Computed values

formula, symmetry, method, result
CdBe4Te5, I-4m2, r2SCAN, density 5.25 g/cm³; energy above competing phases 37 meV/atom; cohesive energy 3.21 eV/atom
Ir3Ni, P4/mmm, PBEsol, density 20.02 g/cm³; mean distance to the nearest neighbour 2.606 Å; lattice constant a 2.692 Å; lattice constant c 7.274 Å; mean distance from the Ir site to its 12 nearest neighbours 2.665 Å
TaZn2Ga, P4/mmm, r2SCAN, density 10.67 g/cm³; energy above competing phases -4 meV/atom; cohesive energy 3.62 eV/atom; states at Fermi level 0.18 per eV per atom
BiMgTaO6, P-421m, r2SCAN, density 7.79 g/cm³; energy above competing phases 41 meV/atom; cohesive energy 5.47 eV/atom
Mo3Te2Se2S2, P3m1, r2SCAN+rVV10, density 6.45 g/cm³
Sc5HfN5, C2/m, r2SCAN, density 5.71 g/cm³; energy above competing phases 25 meV/atom; cohesive energy 6.56 eV/atom; states at Fermi level 0.28 per eV per atom
Cu2FeAlO4, P-31m, r2SCAN, density 5.359 g/cm³; mean distance to the nearest neighbour 1.873 Å; lattice constant a 5.089 Å; lattice constant c 11.35 Å
Mo3Al4Si2, C2, r2SCAN, density 5.75 g/cm³